DFT results

formula, symmetry, functional, result
Ir4CrV3Ti8, Pm-3m, PET-OMat-S (machine-learned potential), unit cell volume (Z = 1) 238.4 Å³; volume per atom 14.90 Å³
TaHS2, P3m1, DFT (PBE), unit cell volume (4 atoms) 64.04 Å³
TiZrHfS6, P312, HSE06+D3(BJ), unit cell volume (Z = 1) 181.8 Å³
LiCd2La3Pd3, Amm2, PET-OMAD-S (machine-learned potential), unit cell volume 407.4 Å³; number of formula units Z 2
AlInPAs, Pmm2, PET-OMAD-S (machine-learned potential), unit cell volume (4 atoms) 96.13 Å³
GaBS3, P6_1, HSEsol, unit cell volume (Z = 6) 509.1 Å³; volume per atom 16.97 Å³
AgAl4ScSe8, R3m, SCAN+rVV10, unit cell volume (hexagonal axes) 936.0 Å³; number of formula units Z 3
GaMgBaLiSiN4, I-4, DFT (r2SCAN), unit cell volume 905.0 Å³; number of atoms in the cell 72
BaSrAu, P2/m, hybrid DFT (HSE06), unit cell volume (Z = 2) 284.4 Å³
HfSi4C5, P3m1, DFT (r2SCAN), unit cell volume 113.8 Å³; number of atoms in the cell 10; volume per atom 11.38 Å³
Al2CuNi, Cmme, r2SCAN+rVV10, unit cell volume (Z = 4) 197.8 Å³
ZnNb2Zr2, I4/mmm, SCAN, unit cell volume (10 atoms) 190.2 Å³